DFT-r2SCAN predicts that AgAl (R$\bar{3}$m) has a room-temperature resistivity of 7 μΩ-cm.
r²SCAN+rVV10 predicts that NiMnSb$_2$ (P$\bar{3}$m1) has a V/N of 19 Å3/atom.